Formula; Symmetry; Functional; Remark; Result
NbZrAl4; F-43m; r²SCAN; -; cell volume (Z = 4) 398.2 Å³
intermetallic Y11Co4In9; Cmmm; r²SCAN; -; "cell volume 1148 Å³; number of atoms in the cell 48; volume per atom 23.92 Å³"
intermetallic FeCoIn; P6_3/mmc; GGA-PBEsol; -; "cell volume 82.68 Å³; number of formula units Z 2"
intermetallic CoInCu; P3m1; optB88-vdW; -; "cell volume 46.52 Å³; number of formula units Z 1"
CsKZnSe2 (cesium potassium zinc selenide); P-4m2; MACE-MPA-0 (machine-learned potential); -; "cell volume 169.4 Å³; number of atoms in the cell 5"
intermetallic Mo3Ru; P4/mmm; GGA-PBEsol; -; cell volume (Z = 1) 59.76 Å³
W5Re2Ge2 (tungsten rhenium germanide); I4/mmm; r²SCAN; -; cell volume (Z = 2) 275.4 Å³
Cu2CaGeS2Se2; C2; HSE; -; "cell volume 358.6 Å³; number of atoms in the cell 16; volume per atom 22.41 Å³"
YAl7Cr8Sb8O48; Cmm2; r²SCAN+U; -; "cell volume 1467 Å³; number of atoms in the cell 144; volume per atom 10.19 Å³"
LaNiHgSi (lanthanum nickel mercury silicide); Cmmm; GGA-PBE; -; "cell volume (16 atoms) 333.6 Å³; volume per atom 20.85 Å³"
NaTlMnH6 (sodium thallium manganese hydride); F-43m; GGA-PBEsol; not the ground state; cell volume (36 atoms) 417.7 Å³
MgCdGa4O8; F-43m; SevenNet-l3i5 (machine-learned potential); -; "cell volume 639.2 Å³; number of formula units Z 4"
Ba5SnS6 (barium tin sulfide); C2/m; r²SCAN; -; "cell volume (24 atoms) 762.9 Å³; volume per atom 31.79 Å³"
Fe3Si (iron silicide); Pm-3m; vdW-DF-C09; -; "cell volume (Z = 1) 44.43 Å³; volume per atom 11.11 Å³"
Ba4Hf3RuO12 (barium hafnium ruthenium oxide); P4/mmm; SevenNet-l3i5 (machine-learned potential); -; cell volume (Z = 1) 289.7 Å³
CrMoO6 (chromium molybdenum oxide); P4mm; GGA-PBEsol; -; cell volume (Z = 1) 107.5 Å³